Computed values

DFT-r2SCAN gives NaMgBr2Cl (Cmcm) a DOS effective mass md* of the conduction band of 0.32 m0, an effective density of states for electrons at T = 300 K of 4.6e+18 cm⁻³, a ΔE to next CB of 1.47 eV, an effective mass of holes of 1.9 m0, a hole DOS mass mdh of 2.9 m0 and a VB effective density of states at 300 K of 1.2e+20 cm⁻³.
DFT-HSE06 gives P on O's site in amorphous InGaZnO4 (mean over sites) (remark: this method failed its lab check; a learned potential made the glass; often metastable) a trap level Et − Ev (+/0) of 3.28 eV and a trap depth Ec − Et (+/0) of -0.59 eV.
DFT-HSE06 predicts that neutral Nb(i) in Cs5Nb2S4Br9 (Immm, #71) (supercell size: 40 atoms, reference: pure elements) has a formation energy E_f of -0.1 eV.
DFT-r2SCAN gives Pt3Sn2Ge2 (C2/m, #12) a shear elastic modulus of 35.0 GPa, a Young's modulus of 95.5 GPa, a Poisson coefficient of 0.36, a crystallographic density Dx of 11.5 g cm⁻³, a bulk modulus B of 116 GPa and a universal anisotropy index (5G_V/GR + KV/KR − 6) of 2.1.